TlNiTe [C2/m]; PBEsol+DMFT; Sommerfeld constant 2.829 mJ/(mol K²)
PtNb [Pmma]; PBEsol+DMFT; Sommerfeld constant 4.240 mJ/(mol K²)
Sc5MoN6 [C2/m]; PBEsol+DMFT; Sommerfeld constant 24.95 mJ/(mol K²)
PtIrCo6 [P4/mmm]; PBEsol+DMFT; Sommerfeld constant 98.72 mJ/(mol K²)
In2ZnNb3 [P4/mmm], at 9 GPa; PBEsol+DMFT; Sommerfeld constant 6.666 mJ/(mol K²)
ScNbSn [P4/nmm], on the lattice of ScNbGe; PBEsol+DMFT; Sommerfeld constant 8.565 mJ/(mol K²)
L12 Pt3Ti, +1% uniaxial strain along [111]; PBEsol+DMFT; Sommerfeld constant 3.132 mJ/(mol K²)
InNiCoSb [Pmma]; PBEsol+DMFT; Sommerfeld constant 21.080 mJ/(mol K²)
NbTiSe [P4/nmm], atomically thin sheet, 1 layer; PBEsol+DMFT; Sommerfeld constant 4.257 mJ/(mol K²)
Zn2NiIr2OsTa2 [P-4m2]; PBEsol+DMFT; Sommerfeld constant 10.792 mJ/(mol K²)
MoLiPO [Pmma], -2.4% biaxial strain in the (100) plane; PBEsol+DMFT; Sommerfeld constant 13.720 mJ/(mol K²)
Ni7Rh [Fm-3m], -0.8% biaxial strain in the (001) plane; PBEsol+DMFT; Sommerfeld constant 106.40 mJ/(mol K²)
TiPt2CoGe2 [P-6m2], at 6 GPa; PBEsol+DMFT; Sommerfeld constant 22.128 mJ/(mol K²)
Y2TiMoCSi2 [P1]; PBEsol+DMFT; Sommerfeld constant 14.140 mJ/(mol K²)
MnSr3N3 [P6_3/m], +1% biaxial strain in the (0001) plane, other dimensions held; PBEsol+DMFT; Sommerfeld constant 48.251 mJ/(mol K²)
VW2 [I4/mmm]; PBEsol+DMFT; Sommerfeld constant 3.330 mJ/(mol K²)